Calculated properties

NbMo₂Al₉ (Fmmm, No. 69) was studied in HISS, where its unit cell volume (Z = 4) equals 718.8 Å³.